V3MnPd12 in P4/mmm, #123 was studied in r²SCAN, where its volume equals 14.7 A^3/atom.
Within HSE, the point defect W_Ga in amorphous indium-gallium-zinc-oxygen (14.3 at.% In, 14.3 at.% Ga, 14.3 at.% Zn and 57.1 at.% O) (mean of the individual site values) (remark: this method failed its lab check; a learned potential made the glass; only 1 of 6 sites gave a value) is found to have a donor level (+/0) above Ev of 3.28 eV, a donor level (+/0) below Ec of -0.50 eV, an acceptor level (0/-) above Ev of 3.91 eV and an acceptor level (0/-) below Ec of -1.13 eV.
Within r²SCAN, Mg2Au6Ga in P42/mnm is found to have an average Bader volume of Mg of 5.5 Å^3, an average Bader volume of Au of 21.7 Å^3 and an average Bader volume of Ga of 12.5 Å^3.
Holes in LiNdGe in P-62m was studied in HSE, where its thermopower at 600 K for a doping level of 1e+18 cm⁻³ equals -38 μV K⁻¹, its thermopower at 600 K for a doping level of 1e+20 cm⁻³ equals 82 μV K⁻¹ and its thermopower at 600 K for a doping level of 1e+21 cm⁻³ equals 94 μV K⁻¹.
Within r²SCAN, Co4Pt3 in I4/mmm, #139 is found to have a 450 nm reflectance of 65 %, a 550 nm reflectance of 71 %, a 633 nm reflectance of 71 % and a 650 nm reflectance of 71 %.
BiPdSbO6 in P-31c, #163 was studied in r²SCAN shifted to the HSE06 gap, where its calculated onset energy in excess of the band gap Eg equals 0.27 eV, its direct absorption edge (α = 10 μm⁻¹) equals 2.67 eV, its direct-transition absorption coefficient α(589 nm) equals 0.00 per μm and its limiting efficiency of a 0.5-micrometre-thick solar cell based on the direct absorption spectrum equals 11.3 %.
Within GGA-PBEsol, lutetium oxide fluoride in R-3m, #166 is found to have a calculated density of 9.424 g/cc, an average nearest-neighbour interatomic distance of 2.269 Å, a unit-cell parameter a of 3.716 Å, a lattice parameter c of 18.56 Å and an average Lu-site bond length (8 nearest neighbors) of 2.300 Å. When LuOF (R-3m) is measured, a = 3.718, c = 18.52 Å (rhombohedral, hexagonal axes).
Within r²SCAN+rVV10, Ba3Ag2Zn2P4 in P-3m1, #164 (at a temperature of 300 K) is found to have an intragranular κ_lat along the a axis (grain size 100 nm) of 2.0 W/(m·K), a κL along b in a single 100 nm grain of 2.0 W/(m·K) and a lattice thermal conductivity κL of an individual 100 nm crystallite along the c axis of 1.3 W/(m·K).
Within HSE06 + spin-orbit coupling, the GaSb–CdS0.4375Te0.5625 heterointerface on a (110) GaSb substrate (remark: this method failed a lab check: barrier for electrons) is found to have a conduction band discontinuity ΔEc (positive if higher in CdS0.4375Te0.5625) of -0.339 eV.
Within r²SCAN+rVV10, Li2IrCl6 in R-3 is found to have a formation energy of -1.33 eV per atom.
A free-standing 2D crystal of MoSSe in Pmma, #51 (layer number N = 1) was studied in PET-OMat-S+D3(BJ) (machine-learned potential), where its cleaving energy equals 0.53 J/m2.
Within r²SCAN with HSE06 band edges, interstitial H in alpha-ZnP2 in P43212 is found to have a PL FWHM (300 K, hole capture, initial charge -1) of 0.27 eV.
Within r²SCAN+rVV10 with HSE06 band edges, the point defect N_S in Cd2ZnSe2S in Cmc2_1, #36 (at the chemical potential limit most favorable to the defect) (remark: further charges may be stable) is found to have a ΔEf(q = 0) with the Fermi energy at the VBM of 2.92 eV and a ΔEf(q = -1) with the Fermi energy at the VBM of 3.21 eV.
The point defect Sn_Ru in B20 RuGe in P2_13, #198 (substitution level 1/16) was studied in r²SCAN, where its substitution energy equals 2.62 eV.
Bi2S6O21 in P-1, #2 was studied in r²SCAN, where its K/G equals 1.82, its vl equals 3.73 km/s, its vt equals 2.10 km/s, its mean sound speed equals 2.33 km/s, its Debye temperature θD equals 292 K and its minimum phonon thermal conductivity equals 0.78 W/(m·K).
HgPaF6 in Fm-3m, #225 was studied in r²SCAN, where its convex hull distance ΔE_hull equals 179 meV/atom, its cohesive energy Ec equals 4.70 eV per atom, its calculated density equals 4.27 g/cc and its SOC-corrected formation energy equals -3.193 eV per atom.